monoclinic IrCuSi₂ (C2/c) was studied in DFT-r2SCAN, where its density equals 9.13 g/cc, its energy above the convex hull of competing phases equals 59 meV per atom, its cohesion energy equals 5.50 eV per atom and its density of states at the Fermi level equals 0.15 per eV per atom.
LaAuO3 (Pbcm) was studied in G0W0@r2SCAN (with r2SCAN's spin-orbit coupling added), where its theoretical lowest direct G₀W₀ quasiparticle gap including SOC equals 3.62 eV and its theoretical direct QP gap minus fundamental QP gap (G_0W_0, SOC included) equals 0.00 eV.
Within DFT-r2SCAN, Sc5Ni4Zn (P4/mmm) is found to have an average QTAIM charge of Sc of 1.48 e, an average QTAIM charge of Ni of -1.54 e and an average QTAIM charge of Zn of -1.24 e.
Na2B2Se7 (C2/c) was studied in DFT-r2SCAN, where its size of the B NMR quadrupolar coupling C_Q equals 0.165 MHz and its B NQR frequency ν_NQR (highest line) equals 0.084 MHz.
tetragonal Ag₂Au₄In (I4/mmm) was studied in DFT-r2SCAN, where its absorption cross section per unit volume of a small sphere in water from 400 to 700 nm equals 27 μm²/μm³ and its absorption cross section per unit volume of a small sphere in water from 700 to 1350 nm equals 1.7 μm²/μm³.
tetragonal ordered IrNiGe₀.₅Si₀.₅ (P4mm) was studied in DFT-PBEsol, where its theoretical energy gap equals 0.0 eV.
Within r2SCAN+rVV10, TiSnS4 (P3m1) (-2% biaxial strain in the (0001) plane) is found to have an E(ε) − E(0) of 9.725 meV per atom and an avg. in-plane stress (+ = tension) of -3.757 GPa.
Within DFT-HSE06, RbSnTe3 (P-1) is found to have a theoretical min. direct gap of 1.38 eV.
Within DFT-r2SCAN, orthorhombic SrMg₂WN₄ (Pmn2₁) (at 300 K) is found to have a lattice thermal conductivity of 9.4 W/m-K, an isotopically pure lattice thermal conductivity of 9.5 W/m-K, a phonon thermal conductivity κ_ph in grains of size 100 nm of 4.8 W/m-K, a lattice thermal diffusivity (D_lat) of 4.5 mm²/s, a volumetric heat capacity at constant volume of 2.10 MJ/(m³ K) and an anharmonic linewidth/frequency (heat-capacity-weighted, %) of 1.3.
Within r2SCAN+U, CeB2O4Cl (P-1) is found to have a n(O 2p) per atom summed over filled states of 4.8, a band center ε_2p − E_VBM of occupied O states of -5.31 eV, a n(Cl 3p) per atom summed over filled states of 5.5 and a band center ε_3p − E_VBM of occupied Cl states of -2.98 eV.
Within MACE-MPA-0 (machine-learned potential), orthorhombic Y₂MnRe₃Al₄C₂ (Fmmm) is found to have a mean atomic volume of 15 Å^3/atom.
LiCdGaTe3 (C2221) (light: lamp, lifetime: 1, gap: HSE06, bands: semilocal) was studied in HSE06, with r2SCAN's spin-orbit correction, where its theoretical cell absorber E_g equals 1.84 eV.
Within DFT-r2SCAN, CaZnHf2N4 (Cmcm) is found to have a bulk modulus B_0 of 171 GPa.
rhombohedral GaSi₂HS (R3m) was studied in r2SCAN+rVV10, where its E_exf equals 12.8 meV/Å^2, its exfoliation energy equals 31 meV per atom, its vacuum level difference between the two sides of the monolayer equals 0.56 eV, its layer thickness between outermost atomic planes equals 5.67 Å and its lattice strain on going from bulk to free-standing monolayer equals 0.0 %.
Fr2Pu2O7 (C2/m) was studied in DFT-r2SCAN, where its Pu–O nearest-neighbor distance equals 1.81 Å and its Fr–O nearest-neighbor distance equals 3.04 Å.
rhombohedral NiMn₂Ti₃(PO₄)₆ (R3) was studied in r2SCAN+U, where its bulk modulus B_0 equals 132 GPa.
Within r2SCAN shifted to the HSE06 gap, orthorhombic KSrNb₂O₆F (Immm) is found to have a direct absorption onset at α = 1 μm⁻¹ of 4.21 eV, a theoretical absorption onset relative to the band gap of 0.81 eV, a direct absorption onset at α = 10 μm⁻¹ of 4.42 eV, an α_direct at λ = 589 nm of 0.00 per μm and an ideal PCE at 0.5 μm absorber thickness (direct transitions only) of 0.0 %.
Sr4Ti3Nb2O15 (R-3m) was studied in r2SCAN with the gap of HSE06, with independent particles, where its optical constant k of the film at 633 nm equals 0.00 and its thin-film refractive index (n) at λ = 633 nm equals 2.31.
Within r2SCAN+rVV10, rhombohedral Ba₂NiGe (R3m) is found to have a size of the Ge NMR quadrupolar coupling C_Q of 6.59 MHz and a Ge NQR frequency ν_NQR (highest line) of 1.10 MHz.
the cubic CaF₂(111)/trigonal La₂O₃(0001) heterojunction was studied in r2SCAN+rVV10 with HSE06 band edges, where its valence band offset (CaF₂ relative to La₂O₃) equals -2.53 eV and its conduction band offset (CaF₂ relative to La₂O₃) equals 1.69 eV.
orthorhombic NH₄VO₃ (Pbcm) was studied in DFT-HSE06, where its theoretical energy gap equals 4.7 eV.
orthorhombic LaInO3 (Pnma) (+2.4% biaxial strain in the (001) plane) was studied in DFT-r2SCAN, where its electron effective mass equals 0.46 mₑ.
Within DFT-r2SCAN, orthorhombic Fe₁₃Co₃ (Amm2) is found to have an average QTAIM charge of Fe of 0.05 e and an average QTAIM charge of Co of -0.21 e.
tetragonal ordered Cs₀.₅Na₀.₅ZnP (P4mm) was studied in mTASK (remark: doubtful), where its electron effective mass equals 0.25 mₑ.
Within r2SCAN+rVV10, monoclinic CsScP₂Se₂S₅ (C2) is found to have a ΔE_hull of 6 meV per atom, a cohesion energy of 3.94 eV per atom and a density of 3.15 g/cc.
Within DFT-r2SCAN, tetragonal Ca₂Pt₄InSb₃ (P4̄m2) is found to have an absorption cross section per unit volume of a small sphere in water from 400 to 700 nm of 25 μm²/μm³ and an absorption cross section per unit volume of a small sphere in water from 700 to 1350 nm of 7.6 μm²/μm³.
Within DFT-r2SCAN, hexagonal La₃ZnAlS₇ (P6₃) is found to have a second-order elastic constant C11 of 112 GPa, a second-order elastic constant C12 of 34.8 GPa, a second-order elastic constant C13 of 47.7 GPa, a second-order elastic constant C33 of 63.1 GPa and a second-order elastic constant C44 of 32.8 GPa.
Within r2SCAN+D3(BJ), trigonal CsTiO₆I (P312) (-3% biaxial strain in the (0001) plane, other dimensions held) is found to have a lowest zone-centre optic mode frequency (negative when imaginary) of 63.47 cm⁻¹, an ε_∞ (isotropic average) of 3.349, an isotropically averaged refractive index n(λ → ∞) of 1.830 and an optical birefringence (extraordinary minus ordinary) of -0.299.
Within DFT-r2SCAN, olivine-type Lu₂ZnS₄ is found to have a second-order elastic constant C44 of 35.7 GPa, a second-order elastic constant C55 of 35.3 GPa and a second-order elastic constant C66 of 32.8 GPa.
Within DFT-r2SCAN, tetragonal Li₂PbCdO₄ (I4̄2m) is found to have a theoretical lowest direct energy gap with spin–orbit effects of 1.21 eV.
monoclinic NaLa₂Sb₃SeI (C2/m) was studied in r2SCAN+rVV10, where its mean atomic volume equals 30 Å^3/atom.
Within r2SCAN + SOC, holes in the valence band of monoclinic Ba₂ZnSbN (P2₁/m) (remark: The undoped crystal's own electrons and holes change the coefficient by 10 μV/K or more up to 10¹⁸ per cm³ at 600 K and up to 10¹⁹ at 900 K, and the second set's often at heavier doping and lower temperature too. Those values hang on the gap, and on giving electrons and holes the same relaxation time. r2SCAN usually makes a gap too narrow. HSE06 gives these bands a gap of 0.96 eV) is found to have a 600 K Seebeck coefficient when doped to 1e+18 carriers per cubic centimeter of 512 μV/K, a 600 K Seebeck coefficient when doped to 1e+19 carriers per cubic centimeter of 352 μV/K, a 600 K Seebeck coefficient when doped to 1e+20 carriers per cubic centimeter of 163 μV/K and a 600 K Seebeck coefficient when doped to 1e+21 carriers per cubic centimeter of 27 μV/K.